First-principles data

r2SCAN+U gives TiVO4 (C2/m) a site-resolved magnetic moment (V) of 0.72 Bohr magnetons.
r²SCAN gives FeIr4ZnGa2 (P4/mmm) a site-resolved magnetic moment (Fe) of 3.42 Bohr magnetons and a site-resolved magnetic moment (Ir) of 0.27 Bohr magnetons.
r2SCAN+rVV10 gives NpSrBr₆ (No. 12) a site-resolved magnetic moment (Np) of 2.96 Bohr magnetons.
r2SCAN+rVV10 predicts that K2MnCr2Se6 (C2/m) has a site-resolved magnetic moment (Mn) of 3.37 Bohr magnetons and a site-resolved magnetic moment (Cr) of 2.91 Bohr magnetons.
r²SCAN predicts that CuMnSbS4 (Imma) has a site-resolved magnetic moment (Cu) of -0.09 Bohr magnetons and a site-resolved magnetic moment (Mn) of 3.96 Bohr magnetons.
r²SCAN predicts that Ba2CuAuO4 (P4/mmm) has a site-resolved magnetic moment (Cu) of 0.09 Bohr magnetons and a site-resolved magnetic moment (Au) of 0.12 Bohr magnetons.
r2SCAN+rVV10 gives CsLiPuBr6 (P-31c) a site-resolved magnetic moment (Pu) of 4.01 Bohr magnetons and a site-resolved magnetic moment (Br) of -0.03 Bohr magnetons.
r2SCAN+U predicts that NpCaKCl₆ (No. 163) has a site-resolved magnetic moment (Np) of 3.70 Bohr magnetons.
r²SCAN gives CaK₂AtO₆ (No. 225) a site-resolved magnetic moment (O) of 0.16 Bohr magnetons.
r²SCAN predicts that Fe₂₁Mn₂B₆ (No. 225) has a site-resolved magnetic moment (Mn) of -3.81 Bohr magnetons and a site-resolved magnetic moment (B) of -0.19 Bohr magnetons.
r²SCAN predicts that NpMnLiS₄ (No. 15) has a site-resolved magnetic moment (Mn) of 3.77 Bohr magnetons and a site-resolved magnetic moment (Np) of 2.94 Bohr magnetons.
r2SCAN+rVV10 predicts that NpO₈I₂ (No. 14) has a site-resolved magnetic moment (Np) of 0.79 Bohr magnetons.
r²SCAN predicts that MnAgTe₂ (No. 166) has a site-resolved magnetic moment (Mn) of 4.22 Bohr magnetons and a site-resolved magnetic moment (Te) of -0.14 Bohr magnetons.
r2SCAN+rVV10 predicts that PaScTl₂Se₄ (No. 10) has a site-resolved magnetic moment (Sc) of 0.19 Bohr magnetons and a site-resolved magnetic moment (Pa) of 1.15 Bohr magnetons.
r2SCAN+U predicts that UNaRb₂Br₆ (No. 14) has a site-resolved magnetic moment (U) of 2.78 Bohr magnetons.
r²SCAN gives IrEu₂H₅ (No. 107) a site-resolved magnetic moment (Eu) of 6.75 Bohr magnetons and a site-resolved magnetic moment (Ir) of -0.04 Bohr magnetons.